Computed values

DFT (r2SCAN) gives Y3PS2 in P-3m1 a unit cell volume of 130.3 Å³ and a number of formula units Z of 1.
PET-OMat-S (machine-learned potential) predicts that hexagonal FeLiN in P6_3mc has a volume of the unit cell of 64.07 Å³, a number of atoms in the cell of 6 and a volume per atom of 10.68 Å³.
DFT (PBEsol) gives TaNbRu4Ni2 in I4/mmm a unit cell volume (16 atoms) of 216.1 Å³.
r2SCAN+U gives KFe2InO5 in C2/c a unit cell volume (36 atoms) of 480.6 Å³.
r2SCAN+SOC gives NaCl-type indium monoselenide a unit cell volume (Z = 4) of 202.1 Å³.
DFT (PBEsol) gives tetragonal InRh2Ta2 in I4/mmm a unit cell volume of 166.1 Å³, a number of atoms in the cell of 10 and a volume per atom of 16.61 Å³.
HSEsol gives cubic Pb26CsSe26F in Fm-3m a unit cell volume (216 atoms) of 6126 Å³ and a volume per atom of 28.36 Å³.
MACE-MPA-0+D3(BJ) (machine-learned potential) predicts that half-Heusler yttrium platinum bismuthide has a volume of the unit cell (12 atoms) of 294.7 Å³ and a volume per atom of 24.56 Å³.
DFT (r2SCAN) predicts that hexagonal PtCs in P6_3/mmc has a cell volume V of 147.1 Å³ and a number of atoms in the cell of 4.
r2SCAN+rVV10 gives triclinic C13H12Cl2N4OS in P-1 a unit cell volume of 685.7 Å³ and a number of atoms in the cell of 66.
DFT (r2SCAN) predicts that cubic Ca3GeN in Pm-3m has a unit cell volume of 110.0 Å³, a number of formula units Z of 1 and a volume per atom of 22.00 Å³.
DFT (PBEsol) predicts that orthorhombic ZnBeSe2 in Pmc2_1 has a conventional cell volume (Z = 2) of 155.8 Å³ and a volume per atom of 19.47 Å³.
r2SCAN+rVV10 gives rhombohedral Tb3PmLi4Te8 in R-3m a cell volume (hexagonal axes, Z = 3) of 1383 Å³ and a volume per atom of 28.82 Å³.
DFT (PBEsol) gives rhombohedral ZnPbSeTe in R3m a conventional cell volume (hexagonal axes, 12 atoms) of 302.1 Å³ and a volume per atom of 25.18 Å³.
DFT (PBE) gives C15 Pt2La a unit cell volume (Z = 8) of 486.0 Å³ and a volume per atom of 20.25 Å³.
HSE12+SOC predicts that trigonal GaIn5N6 in P31m has a volume of the conventional unit cell (Z = 1) of 174.9 Å³.